Calculated properties

layered LiVO2 [R-3m] by optB88-vdW => spin moment per V atom 1.23 μ_B
A15 V3Sn [Pm-3n] by vdW-DF-cx => spin moment per V atom 0.00 μ_B